When cubic antiperovskite Ca3NSb (-2% isotropic strain within the (111) plane) is calculated with PBE+D4 (remark: doubtful: the gap is so narrow that the bands may be inverted), the effective mass of electrons is 0.12 m_e.

When cubic NaLuGe in #216 (temperature: 300, grain: 50) is calculated with r2SCAN meta-GGA, the 4ph scattering rate Γ_4ph normalised by the total rate for heat-carrying modes at 300 K (BTE with r2SCAN force constants) is 6 %, the thermal-conductivity-weighted median phonon mean free path at 300 K from r2SCAN BTE calculations is 401.7 nm and the κL/κL,bulk for a grain size of 50 nm (r2SCAN, 300 K) is 22 %.

We ran r2SCAN+rVV10 on TaPb4Se2 in P3m1 and found that its degree of current spin polarization (negative when minority-spin dominated) is 0.0 %, its root mean square Fermi velocity is 8.78 10⁵ m/s, its minimum directional plasma frequency is 2.05 eV, its electron mean free path–resistivity product λρ_0 is 16.0 10⁻¹⁶ Ω m², its ρ × λ (best axis) is 11.4 10⁻¹⁶ Ω m² and its product of bulk resistivity and mean free path along the least favourable axis is 82.2 10⁻¹⁶ Ω m².

When monoclinic Co2Hf5O12 in #12 is calculated with DFT (PBE), the largest local moment is 2.21 Bohr magnetons, the saturation magnetization is 0.00 T and the E(lowest non-FM order) − E(FM) is -69 meV per magnetic atom.

We ran r2SCAN meta-GGA on tetragonal BaIrGe3 in #107 and found that its crystal density is 8.53 g/cc, its energy relative to competing phases is -20 meV atom⁻¹, its atomisation energy per atom is 4.72 eV per atom and its N(EF) is 0.34 per eV per atom.

When hcp Zn (-2.4% isotropic strain within the (0001) plane) is calculated with DFT (PBEsol) (remark: doubtful), the mean Fermi speed is 13.71 10⁵ m/s and the energy relative to the unstrained structure is 8.165 meV atom⁻¹.

We ran r2SCAN+rVV10 on triclinic Li4Tl2BeCl12 in #1 and found that its formation enthalpy is -1.53 eV per atom.

We ran r2SCAN meta-GGA on orthorhombic PbCuO2 in #74 and found that its crystal density is 8.87 g/cc and its atomisation energy per atom is 4.07 eV per atom.